Compound & Space group & System & Functional & Remark & Result \\
\hline
Zn4V2O9 & P21 & - & HSE06 & - & ion-clamped dielectric constant 3.90; refractive index 1.98; optical anisotropy Δn 0.040; reflectivity below the band gap 0.107; electronic contribution to the polarizability 21.2 Å³ per formula unit \\
α-Al$_{2}$O$_{3}$ & - & Si–C defect pair (SiAl–CO) & HSE06 & the host may rearrange around C_O–Si_Al(+7); C_O–Si_Al(+7) may not be converged & metastable transition level (7+/6+) above E$_{v}$ 1.45 eV; metastable transition level (7+/6+) below E$_{c}$ 6.66 eV \\